First-principles data

La₄SbTe₃ (space group Cmmm, #65), Sb-121 Mossbauer data
functional: r2SCAN+rVV10
isomer shift (IS) at the Sb site relative to InSb: 1.23 mm/s
Sb quadrupole coupling constant: 0.42 mm/s
electric field gradient V_zz at Sb: -0.95 ×10²¹ V/m²
asymmetry parameter of the electric field gradient at Sb: 0.28